First-principles data

r2SCAN predicts that PaScTc$_{2}$ (Fm-3m) has a cell volume (Z = 4) of 293.6 Å³ and a volume per atom of 18.35 Å³.
r2SCAN predicts that MoW2O9 (Cmmm) has a volume of the conventional unit cell (24 atoms) of 357.9 Å³.
PET-OMAD-S (machine-learned potential) predicts that Pb$_{2}$Sn$_{2}$S$_{3}$Se (Cm) has a cell volume V of 405.1 Å³ and a number of formula units Z of 2.
r2SCAN gives Pr3Rh2Sn7 (Cmmm) a volume of the conventional unit cell (Z = 2) of 605.8 Å³ and a volume per atom of 25.24 Å³.
PET-OMAD-S (machine-learned potential) predicts that Ba$_{2}$GaTaO$_{6}$ (Fm-3m) has a volume of the conventional unit cell of 519.8 Å³, a number of atoms in the cell of 40 and a volume per atom of 13.00 Å³.
r²SCAN+rVV10 predicts that Tl$_{2}$UO$_{2}$S$_{2}$ (C2/m) has a unit cell volume of 322.1 Å³ and a number of formula units Z of 2.
rev-vdW-DF2 gives As$_{4}$S$_{3}$ (tetraarsenic trisulfide) (R-3m) (remark: doubtful: it relaxed to a cell whose proportions differ from the given one's by over 8%) a unit cell volume (hexagonal axes, 21 atoms) of 438.6 Å³.
HSE06 predicts that rhombohedral HgPtF6 (No. 166) has a volume of the unit cell (hexagonal axes) of 410.4 Å³ and a number of formula units Z of 3.
PBEsol predicts that hcp Ru (P63/mmc) has a cell volume of 26.59 Å³ and a number of atoms in the cell of 2.
PET-MAD-S 1.6 (machine-learned potential) gives beta-W-type Nb$_{3}$In a cell volume V (Z = 2) of 150.6 Å³ and a volume per atom of 18.82 Å³.
PET-MAD-S 1.6 (machine-learned potential) predicts that GePb$_{3}$C$_{3}$Sn (Pm) has a cell volume (8 atoms) of 170.1 Å³.
HSE06 predicts that Na3CrF6 (P21/c) has a unit cell volume (20 atoms) of 249.4 Å³ and a volume per atom of 12.47 Å³.